Crystal & Method & Formation enthalpy [eV/atom] & expt. \\
\hline
hematite (Fe2O3) & r2SCAN+U & -1.7 & formation enthalpy -824.2 kJ/mol, or -1.708 eV/atom (α, 298 K) \\